DFT results

crystal  space group  functional  result  lab value
matlockite lead chlorofluoride (PbClF)  -  self-consistent phonons (a learned potential corrected by r2SCAN, on DFT's structure as the potential relaxed it when warm)  temperature above which the structure is dynamically stable by SCPH with a machine-learning potential corrected to r2SCAN 0.0 K; static ω of the softest cell-doubling phonon (T = 300 K, SCPH, r²SCAN-corrected ML potential) 22 1/cm; lowest static optical phonon frequency at Γ (SCPH, r²SCAN-corrected potential, 300 K) 41 1/cm; minimum static SCPH frequency in the supercell at 300 K with a machine-learned potential corrected to r2SCAN 22 1/cm; SCPH phonon entropy Sph(300 K) from an ML potential with an r²SCAN correction 117.9 J/(mol K); vibrational free energy at 300 K from SCPH with an r2SCAN-corrected potential -41.9 meV/atom  standard entropy 121.8 J/(mol K) (298 K)
Cs₂KAs  P6₃/mmc  self-consistent phonons (a learned potential corrected by r2SCAN+rVV10, on DFT's structure as the potential relaxed it when warm)  temperature above which the structure is dynamically stable by SCPH with a machine-learning potential corrected to r2SCAN 0.0 K; static ω of the softest cell-doubling phonon (T = 600 K, SCPH, r²SCAN-corrected ML potential) 18 1/cm; lowest static optical phonon frequency at Γ (SCPH, r²SCAN-corrected potential, 600 K) 35 1/cm; minimum static SCPH frequency in the supercell at 600 K with a machine-learned potential corrected to r2SCAN 17 1/cm; SCPH phonon entropy Sph(600 K) from an ML potential with an r²SCAN correction 287.6 J/(mol K); vibrational free energy at 600 K from SCPH with an r2SCAN-corrected potential -290.9 meV/atom  -
thulium(III) sulfide (Tm2S3)  Pnma  self-consistent phonons (a learned potential corrected by r2SCAN, on DFT's structure as the potential relaxed it when warm)  temperature above which the structure is dynamically stable by SCPH with a machine-learning potential corrected to r2SCAN 0.0 K; static ω of the softest cell-doubling phonon (T = 600 K, SCPH, r²SCAN-corrected ML potential) 36 1/cm; lowest static optical phonon frequency at Γ (SCPH, r²SCAN-corrected potential, 600 K) 46 1/cm; minimum static SCPH frequency in the supercell at 600 K with a machine-learned potential corrected to r2SCAN 36 1/cm; SCPH phonon entropy Sph(600 K) from an ML potential with an r²SCAN correction 240.0 J/(mol K); vibrational free energy at 600 K from SCPH with an r2SCAN-corrected potential -139.7 meV/atom  -
BaCu3InS4  Ama2  self-consistent phonons (a learned potential corrected by r2SCAN, on DFT's structure as the potential relaxed it when warm)  temperature above which the structure is dynamically stable by SCPH with a machine-learning potential corrected to r2SCAN 0.0 K; static ω of the softest cell-doubling phonon (T = 300 K, SCPH, r²SCAN-corrected ML potential) 22 1/cm; lowest static optical phonon frequency at Γ (SCPH, r²SCAN-corrected potential, 300 K) 30 1/cm; static frequency of the lowest zone-center optical phonon, if polar, at 300 K (SCPH, r2SCAN-corrected potential) 30 1/cm; minimum static SCPH frequency in the supercell at 300 K with a machine-learned potential corrected to r2SCAN 22 1/cm; SCPH phonon entropy Sph(300 K) from an ML potential with an r²SCAN correction 326.7 J/(mol K)  -
RbSnSb  P6₃mc  self-consistent phonons (a learned potential corrected by r2SCAN+rVV10, on DFT's structure as the potential relaxed it when warm)  temperature above which the structure is dynamically stable by SCPH with a machine-learning potential corrected to r2SCAN 0.0 K; static ω of the softest cell-doubling phonon (T = 300 K, SCPH, r²SCAN-corrected ML potential) 20 1/cm; lowest static optical phonon frequency at Γ (SCPH, r²SCAN-corrected potential, 300 K) 32 1/cm; minimum static SCPH frequency in the supercell at 300 K with a machine-learned potential corrected to r2SCAN 20 1/cm; SCPH phonon entropy Sph(300 K) from an ML potential with an r²SCAN correction 146.1 J/(mol K); vibrational free energy at 300 K from SCPH with an r2SCAN-corrected potential -72.2 meV/atom  -
AgTe₃I  Pmna  self-consistent phonons (a learned potential corrected by r2SCAN+rVV10, on DFT's structure as the potential relaxed it when warm)  temperature above which the structure is dynamically stable by SCPH with a machine-learning potential corrected to r2SCAN 0.0 K; static ω of the softest cell-doubling phonon (T = 300 K, SCPH, r²SCAN-corrected ML potential) 12 1/cm; lowest static optical phonon frequency at Γ (SCPH, r²SCAN-corrected potential, 300 K) 19 1/cm; minimum static SCPH frequency in the supercell at 300 K with a machine-learned potential corrected to r2SCAN 12 1/cm; SCPH phonon entropy Sph(300 K) from an ML potential with an r²SCAN correction 257.5 J/(mol K); vibrational free energy at 300 K from SCPH with an r2SCAN-corrected potential -81.1 meV/atom  -